First-principles data

Compound; Symmetry; Case; Theory; Phonon thermal conductivity κph in the direction where it is highest, from the Boltzmann equation with r2SCAN+U at room temperature [W/(m K)]; r2SCAN+U BTE mean phonon thermal conductivity at room temperature neglecting phonon-isotope scattering [W/(m K)]; Relative weight of four-phonon processes in the scattering of heat-conducting phonons at room temperature (r2SCAN+U Boltzmann transport) [%]; Phonon mean free path at 50% cumulative lattice thermal conductivity at room temperature (BTE, r2SCAN+U) [nm]; Lattice thermal conductivity along the a axis at room temperature from the Boltzmann transport equation with r2SCAN+U [W/(m K)]; r2SCAN+U phonon thermal conductivity in the b direction at room temperature from the Boltzmann transport equation [W/(m K)]
orthorhombic NaCu₃O₂; Ibam; temperature: 300; r2SCAN+U; 4.62; 3.54; 26.9; 9.2; 2.37; 3.54